compound  space group  theory  result
Ge8Sb2Te11  P-3m1  r2SCAN+rVV10  unit cell volume (Z = 1) 586.1 Å³
Ta3GaC2  P63/mmc  GGA-PBEsol  volume of the conventional unit cell 155.5 Å³; number of formula units Z 2
L12 Ni$_3$Mn  -  GGA-PBE  volume of the unit cell (4 atoms) 45.34 Å³; volume per atom 11.33 Å³
Ca$_6$Sc$_2$O  Fm-3m  r²SCAN  volume of the unit cell (36 atoms) 1125 Å³
In3PO7  R3m  DFT-LDA  unit-cell volume (hexagonal axes) 448.5 Å³; number of formula units Z 3
NaMgPS4  I-4  r2SCAN+rVV10  volume of the unit cell 352.5 Å³; number of formula units Z 2; volume per atom 25.18 Å³
Li$_2$Ga$_3$  P4/mbm  GGA-PBEsol  cell volume (10 atoms) 165.1 Å³; volume per atom 16.51 Å³
IrB  P4/nmm  BEEF-vdW  cell volume V 43.72 Å³; number of atoms in the cell 4
Mn$_5$Co$_6$Ga  Immm  r²SCAN  cell volume 274.3 Å³; number of atoms in the cell 24; volume per atom 11.43 Å³
Ta2MoO8  Cmm2  GGA-PBEsol  conventional cell volume 303.7 Å³; number of atoms in the cell 22
Er$_6$NiI$_{10}$  P-1  r2SCAN+rVV10  cell volume V 597.2 Å³; number of formula units Z 1; volume per atom 35.13 Å³
TlAg(CN)$_2$  P4/mmm  r²SCAN  cell volume V (Z = 1) 125.5 Å³; volume per atom 20.91 Å³
SrCaAs$_2$O$_7$  P2$_1$/c  r²SCAN  cell volume 673.2 Å³; number of atoms in the cell 44
Sc$_2$Mo$_3$Si$_4$  Pnma  r²SCAN  conventional cell volume 559.4 Å³; number of formula units Z 4
Ga$_8$O$_5$(BO$_4$)(BO$_3$)$_3$  Cm  r²SCAN  unit cell volume 678.0 Å³; number of atoms in the cell 60
Pd$_5$Sn  R32  optB88-vdW  cell volume V (hexagonal axes) 288.4 Å³; number of formula units Z 3
Ru3Pt2Ni  P3m1  SevenNet-l3i5 (machine-learned potential)  unit cell volume (6 atoms) 85.41 Å³; volume per atom 14.23 Å³
monoclinic Cs₃LiU₂S₆  No. 12  r2SCAN+rVV10  unit-cell volume (24 atoms) 690.2 Å³
Y$_3$MnCo$_2$  I4$_1$/amd  GGA-PBE  volume of the unit cell 941.8 Å³; number of atoms in the cell 48
MoWFe$_6$Si$_4$  I4/mmm  HSE03  volume of the conventional unit cell 260.6 Å³; number of formula units Z 2
CsNa$_2$LaCl$_6$  R3  HISS  unit cell volume (hexagonal axes) 939.9 Å³; number of atoms in the cell 30; volume per atom 31.33 Å³
Cs$_6$Hg$_4$Cd  P6$_3$mc  r2SCAN+rVV10  unit cell volume 1120 Å³; number of formula units Z 2
CsTmZnTe3  Cmcm  r2SCAN+rVV10  unit-cell volume 837.4 Å³; number of formula units Z 4
WTeMo$_2$O$_{12}$  P4  GGA-PBEsol  unit cell volume (16 atoms) 211.4 Å³